Simulation summary

Mg₂Ga₂S₅ (P-3m1), at 300 K by r2SCAN+rVV10 -> lattice thermal conductivity κ_L of an individual 100 nm crystallite along the a axis 9.2 W/mK, lattice contribution to the thermal conductivity along b within one grain of size 100 nm 9.2 W/mK, single-grain lattice thermal conductivity κ_l (c axis, 100 nm grain) 0.77 W/mK
ZnRuSbO6 (P42nm), at 600 K by r2SCAN -> lattice thermal conductivity κ_L of an individual 100 nm crystallite along the a axis 4.7 W/mK, lattice contribution to the thermal conductivity along b within one grain of size 100 nm 4.7 W/mK, single-grain lattice thermal conductivity κ_l (c axis, 100 nm grain) 4.8 W/mK
Ca₂MgMnSe₄ (P2/m), at 300 K by r2SCAN -> lattice thermal conductivity κ_L of an individual 100 nm crystallite along the a axis 2.5 W/mK, lattice contribution to the thermal conductivity along b within one grain of size 100 nm 2.6 W/mK, single-grain lattice thermal conductivity κ_l (c axis, 100 nm grain) 2.5 W/mK
BaSr₂S₃ (Immm), at 600 K by r2SCAN+rVV10 -> lattice thermal conductivity κ_L of an individual 100 nm crystallite along the a axis 2.2 W/mK, lattice contribution to the thermal conductivity along b within one grain of size 100 nm 2.0 W/mK, single-grain lattice thermal conductivity κ_l (c axis, 100 nm grain) 1.8 W/mK
Ca₃Mg₂Cu₂Sb₄ (P-3m1), at 300 K by r2SCAN+rVV10 -> lattice thermal conductivity κ_L of an individual 100 nm crystallite along the a axis 2.7 W/mK, lattice contribution to the thermal conductivity along b within one grain of size 100 nm 2.7 W/mK, single-grain lattice thermal conductivity κ_l (c axis, 100 nm grain) 1.1 W/mK
Ba₄InSbO₈ (Cmmm), at 600 K by r2SCAN -> lattice thermal conductivity κ_L of an individual 100 nm crystallite along the a axis 1.7 W/mK, lattice contribution to the thermal conductivity along b within one grain of size 100 nm 1.3 W/mK, single-grain lattice thermal conductivity κ_l (c axis, 100 nm grain) 1.6 W/mK
ErFeO₃ orthoferrite, at 600 K by r2SCAN+U -> lattice thermal conductivity κ_L of an individual 100 nm crystallite along the a axis 2.2 W/mK, lattice contribution to the thermal conductivity along b within one grain of size 100 nm 2.2 W/mK, single-grain lattice thermal conductivity κ_l (c axis, 100 nm grain) 2.2 W/mK
CoFeS₂ (Aem2), at 600 K by r2SCAN+rVV10 -> lattice thermal conductivity κ_L of an individual 100 nm crystallite along the a axis 3.8 W/mK, lattice contribution to the thermal conductivity along b within one grain of size 100 nm 4.1 W/mK, single-grain lattice thermal conductivity κ_l (c axis, 100 nm grain) 0.72 W/mK
GaTaO₄ (C2/m), at 300 K by r2SCAN -> lattice thermal conductivity κ_L of an individual 100 nm crystallite along the a axis 3.6 W/mK, lattice contribution to the thermal conductivity along b within one grain of size 100 nm 7.1 W/mK, single-grain lattice thermal conductivity κ_l (c axis, 100 nm grain) 3.8 W/mK
Mg₂VO₃ (Immm), at 600 K by r2SCAN+U -> lattice thermal conductivity κ_L of an individual 100 nm crystallite along the a axis 12 W/mK, lattice contribution to the thermal conductivity along b within one grain of size 100 nm 9.4 W/mK, single-grain lattice thermal conductivity κ_l (c axis, 100 nm grain) 8.8 W/mK
Cr(SO4)F (C2/c), at 600 K by r2SCAN+U -> lattice thermal conductivity κ_L of an individual 100 nm crystallite along the a axis 3.4 W/mK, lattice contribution to the thermal conductivity along b within one grain of size 100 nm 1.4 W/mK, single-grain lattice thermal conductivity κ_l (c axis, 100 nm grain) 3.1 W/mK
La2MnCuAs2O2 (P-4m2), at 600 K by r2SCAN (remark: metallic, and in good metals electrons carry most of the heat; the lattice part leaves out scattering by electrons, so may be too high) -> lattice thermal conductivity κ_L of an individual 100 nm crystallite along the a axis 3.0 W/mK, lattice contribution to the thermal conductivity along b within one grain of size 100 nm 3.0 W/mK, single-grain lattice thermal conductivity κ_l (c axis, 100 nm grain) 0.80 W/mK
SrSnOTe (Pnma), at 600 K by r2SCAN+rVV10 -> lattice thermal conductivity κ_L of an individual 100 nm crystallite along the a axis 0.49 W/mK, lattice contribution to the thermal conductivity along b within one grain of size 100 nm 0.82 W/mK, single-grain lattice thermal conductivity κ_l (c axis, 100 nm grain) 0.56 W/mK
Ca2BrClF2 (P4mm), at 600 K by r2SCAN+rVV10 -> lattice thermal conductivity κ_L of an individual 100 nm crystallite along the a axis 2.0 W/mK, lattice contribution to the thermal conductivity along b within one grain of size 100 nm 2.0 W/mK, single-grain lattice thermal conductivity κ_l (c axis, 100 nm grain) 0.79 W/mK
V(CO₃)₂ (P2₁/c), at 600 K by r2SCAN+U -> lattice thermal conductivity κ_L of an individual 100 nm crystallite along the a axis 2.5 W/mK, lattice contribution to the thermal conductivity along b within one grain of size 100 nm 0.92 W/mK, single-grain lattice thermal conductivity κ_l (c axis, 100 nm grain) 2.2 W/mK
SrCu₂GeS₄ (C2), at 300 K by r2SCAN -> lattice thermal conductivity κ_L of an individual 100 nm crystallite along the a axis 0.67 W/mK, lattice contribution to the thermal conductivity along b within one grain of size 100 nm 0.96 W/mK, single-grain lattice thermal conductivity κ_l (c axis, 100 nm grain) 0.54 W/mK
ZnInMoO₄ (Imma), at 600 K by r2SCAN+U -> lattice thermal conductivity κ_L of an individual 100 nm crystallite along the a axis 5.8 W/mK, lattice contribution to the thermal conductivity along b within one grain of size 100 nm 4.8 W/mK, single-grain lattice thermal conductivity κ_l (c axis, 100 nm grain) 5.4 W/mK
Ag2NiPdO4 (P2/m), at 300 K by r2SCAN+U -> lattice thermal conductivity κ_L of an individual 100 nm crystallite along the a axis 10 W/mK, lattice contribution to the thermal conductivity along b within one grain of size 100 nm 16 W/mK, single-grain lattice thermal conductivity κ_l (c axis, 100 nm grain) 13 W/mK
ScRhF₆ (R-3), at 300 K by r2SCAN -> lattice thermal conductivity κ_L of an individual 100 nm crystallite along the a axis 5.7 W/mK, lattice contribution to the thermal conductivity along b within one grain of size 100 nm 5.7 W/mK, single-grain lattice thermal conductivity κ_l (c axis, 100 nm grain) 7.8 W/mK
NdY₃S₆ (P2₁/m), at 600 K by r2SCAN -> lattice thermal conductivity κ_L of an individual 100 nm crystallite along the a axis 1.1 W/mK, lattice contribution to the thermal conductivity along b within one grain of size 100 nm 2.0 W/mK, single-grain lattice thermal conductivity κ_l (c axis, 100 nm grain) 1.3 W/mK
Tm₂OS₂ (P2₁/c), at 300 K by r2SCAN -> lattice thermal conductivity κ_L of an individual 100 nm crystallite along the a axis 2.2 W/mK, lattice contribution to the thermal conductivity along b within one grain of size 100 nm 2.8 W/mK, single-grain lattice thermal conductivity κ_l (c axis, 100 nm grain) 2.6 W/mK
CoGa₃ (P4₂/mnm), at 600 K by r2SCAN (remark: metallic, and in good metals electrons carry most of the heat; by r2SCAN, their part is 10 W/(m K) at 300 K; the lattice part leaves out scattering by electrons, so may be too high) -> lattice thermal conductivity κ_L of an individual 100 nm crystallite along the a axis 1.2 W/mK, lattice contribution to the thermal conductivity along b within one grain of size 100 nm 1.2 W/mK, single-grain lattice thermal conductivity κ_l (c axis, 100 nm grain) 0.81 W/mK
LiMnVO₄ (Cmcm), at 300 K by r2SCAN+U -> lattice thermal conductivity κ_L of an individual 100 nm crystallite along the a axis 4.6 W/mK, lattice contribution to the thermal conductivity along b within one grain of size 100 nm 3.9 W/mK, single-grain lattice thermal conductivity κ_l (c axis, 100 nm grain) 5.2 W/mK
SrZn2O3 (Immm), at 300 K by r2SCAN -> lattice thermal conductivity κ_L of an individual 100 nm crystallite along the a axis 3.8 W/mK, lattice contribution to the thermal conductivity along b within one grain of size 100 nm 3.7 W/mK, single-grain lattice thermal conductivity κ_l (c axis, 100 nm grain) 2.8 W/mK